{"compound": "monoclinic ScCr5", "space_group": "C2/m, no. 12", "method": "HISS", "unit cell volume (Z = 2) [Å³]": 149.9, "volume per atom [Å³]": 12.50}
{"compound": "trigonal GaSiO3", "space_group": "P-31m, no. 162", "method": "r2SCAN+rVV10", "unit cell volume [Å³]": 113.5, "number of formula units Z": 2, "volume per atom [Å³]": 11.35}
{"compound": "rhombohedral WP6F18", "space_group": "R-3, no. 148", "method": "r2SCAN+rVV10", "unit cell volume (hexagonal axes, 75 atoms) [Å³]": 1071}
{"compound": "cubic InCd3", "space_group": "Pm-3m, no. 221", "method": "PET-OMat-S (machine-learned potential)", "unit cell volume (Z = 1) [Å³]": 96.91, "volume per atom [Å³]": 24.23}
{"compound": "TiV2", "space_group": "I4/mmm", "method": "r2SCAN meta-GGA", "unit cell volume [Å³]": 92.40, "number of formula units Z": 2}
{"compound": "monoclinic ZnCd2Ge3As6", "space_group": "C2, no. 5", "method": "HSE06 hybrid DFT", "unit cell volume (Z = 2) [Å³]": 588.6}
{"compound": "trigonal V2N", "space_group": "P-3m1, no. 164", "method": "r2SCAN meta-GGA", "unit cell volume [Å³]": 31.29, "number of formula units Z": 1}
{"compound": "tetragonal Mg2Sc2Cu3Zn", "space_group": "P-4m2, no. 115", "method": "HSE06 hybrid DFT", "unit cell volume (Z = 1) [Å³]": 134.7, "volume per atom [Å³]": 16.84}
{"compound": "cubic CrAu3", "space_group": "Pm-3m, no. 221", "method": "vdW-DF2", "unit cell volume (Z = 1) [Å³]": 79.73}
{"compound": "orthorhombic B2PSb", "space_group": "Pmc2_1, no. 26", "method": "HSE06 hybrid DFT", "unit cell volume (Z = 2) [Å³]": 115.3}
{"compound": "BeAl2SeS3", "space_group": "Pmn21", "method": "r2SCANh", "unit cell volume [Å³]": 549.4, "number of formula units Z": 4, "volume per atom [Å³]": 19.62}
{"compound": "orthorhombic Cd11Ge2Te11", "space_group": "Pmm2, no. 25", "method": "r2SCAN+rVV10", "unit cell volume (24 atoms) [Å³]": 805.7}
{"compound": "cubic YbNi4Cd", "space_group": "F-43m, no. 216", "method": "r2SCAN meta-GGA", "unit cell volume (Z = 4) [Å³]": 333.8}
{"compound": "tetragonal scheelite BiVO4", "space_group": "I41/a", "method": "HSE06 hybrid DFT", "unit cell volume (Z = 4) [Å³]": 303.8}
{"compound": "rhombohedral TlMnRhSe3", "space_group": "R3m, no. 160", "method": "r2SCAN meta-GGA", "unit cell volume (hexagonal axes, Z = 3) [Å³]": 421.4}
{"compound": "orthorhombic CaSnTi2O6", "space_group": "Amm2, no. 38", "method": "MACE-MPA-0 (machine-learned potential)", "unit cell volume [Å³]": 269.5, "number of atoms in the cell": 20}
{"compound": "Fr3OAt", "space_group": "P63/mmc", "method": "r2SCAN+rVV10", "unit cell volume [Å³]": 425.4, "number of formula units Z": 2, "volume per atom [Å³]": 42.54}
{"compound": "tetragonal Nd2Pd2O5", "space_group": "P4_2/m, no. 84", "method": "HSE06 hybrid DFT", "unit cell volume (Z = 2) [Å³]": 241.4, "volume per atom [Å³]": 13.41}
{"compound": "rhombohedral InAlO3", "space_group": "R-3c, no. 167", "method": "MACE-MPA-0 (machine-learned potential)", "unit cell volume (hexagonal axes) [Å³]": 307.6, "number of atoms in the cell": 30, "volume per atom [Å³]": 10.25}
{"compound": "Rh4Pd2Be5", "space_group": "I4/mmm", "method": "r2SCAN meta-GGA", "unit cell volume (22 atoms) [Å³]": 243.1}
{"compound": "ScSiBi4", "space_group": "P-3", "method": "r2SCAN+rVV10", "unit cell volume [Å³]": 1449, "number of formula units Z": 8}
{"compound": "monoclinic Li2AgVS3Se", "space_group": "Cm, no. 8", "method": "r2SCAN meta-GGA", "remark": "doubtful: two programs disagree under PBEsol", "unit cell volume [Å³]": 424.5, "number of atoms in the cell": 16}
{"compound": "orthorhombic Fe3Ga", "space_group": "Immm, no. 71", "method": "DFT (PBEsol)", "unit cell volume (8 atoms) [Å³]": 94.18, "volume per atom [Å³]": 11.77}
{"compound": "wurtzite CdTe", "space_group": "P6_3mc, no. 186", "method": "r2SCAN meta-GGA", "unit cell volume [Å³]": 141.1, "number of atoms in the cell": 4}
{"compound": "orthorhombic CoNiSi2", "space_group": "Pmc2_1, no. 26", "method": "DFT (PBEsol)", "unit cell volume (8 atoms) [Å³]": 92.74}
{"compound": "PbGe2Si7", "space_group": "R3m", "method": "DFT (PBEsol)", "unit cell volume (hexagonal axes, 30 atoms) [Å³]": 663.0}
{"compound": "Na2Ti2As2O", "space_group": "I4/mmm", "method": "r2SCAN+rVV10", "unit cell volume (14 atoms) [Å³]": 248.5}
{"compound": "tetragonal InSn3", "space_group": "I4/mmm, no. 139", "method": "r2SCAN meta-GGA", "unit cell volume [Å³]": 216.2, "number of formula units Z": 2}
{"compound": "G-phase Mg6Ni16Ge7", "method": "r2SCAN meta-GGA", "unit cell volume (116 atoms) [Å³]": 1495, "volume per atom [Å³]": 12.89}
{"compound": "hexagonal CoSn8", "space_group": "P-62m, no. 189", "method": "r2SCAN meta-GGA", "unit cell volume (9 atoms) [Å³]": 227.0}
{"compound": "trigonal MoSiC2", "space_group": "P3m1, no. 156", "method": "PET-MAD-S 1.6 (machine-learned potential)", "unit cell volume [Å³]": 91.79, "number of atoms in the cell": 8}
{"compound": "tetragonal VNb2GeSi5", "space_group": "I4mm, no. 107", "method": "PET-OMat-S (machine-learned potential)", "unit cell volume [Å³]": 261.8, "number of atoms in the cell": 18}